DFT results

[r2SCAN] Sc₃Ag₂Zn₃ (space group P-62m): plasma energy ħω_p = 4.10 eV, square root of the mean-square Fermi velocity = 4.14 ×10⁵ m/s, ρ0λ product = 13.1 ×10⁻¹⁶ Ω m², lowest plasma frequency ωp = 2.81 eV, maximum plasma frequency = 5.88 eV, product of resistivity and electron mean free path along the most favourable axis = 6.59 ×10⁻¹⁶ Ω m²
[r2SCAN] CaY₅Pd₆ (space group Immm): plasma energy ħω_p = 5.25 eV, square root of the mean-square Fermi velocity = 6.52 ×10⁵ m/s, ρ0λ product = 12.1 ×10⁻¹⁶ Ω m², lowest plasma frequency ωp = 4.90 eV, maximum plasma frequency = 5.69 eV, product of resistivity and electron mean free path along the most favourable axis = 10.5 ×10⁻¹⁶ Ω m²